Calculated properties

r²SCAN+rVV10 gives KHg2(SO3)Cl3 (Cmc21) an elastic constant C11 of 29.2 GPa, an elastic constant C12 of 10.9 GPa, an elastic constant C13 of 10.1 GPa, an elastic constant C22 of 32.6 GPa, an elastic constant C23 of 18.6 GPa and an elastic constant C33 of 31.8 GPa.
r2SCAN gives In7Ga3Sn2 (P2/m) a DOS at EF with SOC of 0.42 per eV per atom.
r²SCAN+rVV10 predicts that C6H9ClN2O6S (P21) has an energy spacing of the two uppermost valence bands of 0.00 eV.
MS0 gives Y2CuAu (Fm-3m) a near-Fermi-level density of states (DOS, window half-width ≈ 0.2 eV) of 0.526 states/eV per atom and an average Fermi velocity of 4.928 10⁵ m/s.
r2SCAN gives Ga7NAs6 (R3) (on the lattice of Al7NAs6) a ⟨dNN⟩ of 2.270 Å and an average distance from the Ga site to its first coordination shell of 2.316 Å.
r2SCAN gives Ba2Ca4Ni (I4/mmm) a Ni-site Vzz of 1.14 ×10²¹ V/m², an asymmetry parameter η of the Ni EFG tensor of 0.00, a Ni NQCC (absolute value) of 4.48 MHz and a highest Ni NQR frequency of 2.24 MHz.
r2SCAN predicts that Ti2Mn2Co2GeSi (P-4m2) has a G of 144 GPa, an E-modulus of 357 GPa, a lateral contraction ratio ν of 0.24, a mass per unit volume of 7.52 g/cc, a bulk modulus −V(∂P/∂V) of 230 GPa and a universal elastic anisotropy (AU) of 0.00.
HSE06 + SOC gives LaTeF (P63/mmc) a Seebeck coefficient α at 900 K without doping of -311 μV K⁻¹.
r2SCAN predicts that La3Rh2Ga2 (Pbcm) has an average partial charge on lanthanum by Bader partitioning of 1.27 e, an average partial charge on rhodium by Bader partitioning of -1.25 e and an average partial charge on gallium by Bader partitioning of -0.65 e.
r2SCAN predicts that Ta4MnPt5 (P4/mmm) has a calculated bandgap of 0.0 eV.
r2SCAN predicts that Zr2RuAl3 (P63/mmc) has a bulk modulus B of 145 GPa.
HSE06 gives a nearest-neighbor Sc(Hf)–Sc(Hf) pair in ferroelectric orthorhombic HfO2 (remark: the host may rearrange around Sc_Hf–Sc_Hf(+1); the host may rearrange around Sc_Hf(+1)) an Eb (Sc(Hf)^0 + Sc(Hf)^+1 ⇌ (Sc(Hf)–Sc(Hf))^+1, positive = bound) of 1.07 eV.
r²SCAN + SOC gives CdSiAsP (I212121) an intrinsic carrier density at 900 K of 6.3e+15 per cm³.
vdW-DF2 predicts that a (110)-oriented surface of MgZn3O4 (Cmcm) (11.0 Å film) has an E_vac − E_VBM of 5.8 eV.
HSE12s predicts that Fe2Co2Cu5Au3 (Cm) (-1.5% biaxial strain in the (001) plane) has a magnetic moment of 0.9 μ_B/atom.
PBEsol predicts that a (110)-oriented surface of MgZrPdCu (F-43m) (9.1 Å film) has a workfunction of 3.7 eV.